[r²SCAN+rVV10] Sr2BaAs [R3m] (remark: metallic, and in good metals electrons carry most of the heat): ratio of bulk to shear moduli (K/G) = 1.91, longitudinal sound velocity vL = 2.81 km/s, transverse elastic wave velocity vt = 1.56 km/s, average elastic wave velocity vm = 1.74 km/s, θ_Debye = 142 K, κph,min = 0.25 W m-1 K-1
[r²SCAN] Ti3Mn8In [Cm] (remark: metallic, and in good metals electrons carry most of the heat): ratio of bulk to shear moduli (K/G) = 0.97, longitudinal sound velocity vL = 5.14 km/s, transverse elastic wave velocity vt = 3.39 km/s, average elastic wave velocity vm = 3.71 km/s, θ_Debye = 450 K, κph,min = 1.1 W m-1 K-1
[r²SCAN] K2VO6P [P2_1/c]: ratio of bulk to shear moduli (K/G) = 1.84, longitudinal sound velocity vL = 3.93 km/s, transverse elastic wave velocity vt = 2.21 km/s, average elastic wave velocity vm = 2.46 km/s, θ_Debye = 289 K, κph,min = 0.73 W m-1 K-1
[r²SCAN] rhombohedral LiTi2P3O12: ratio of bulk to shear moduli (K/G) = 1.66, longitudinal sound velocity vL = 7.93 km/s, transverse elastic wave velocity vt = 4.59 km/s, average elastic wave velocity vm = 5.09 km/s, θ_Debye = 659 K, κph,min = 1.8 W m-1 K-1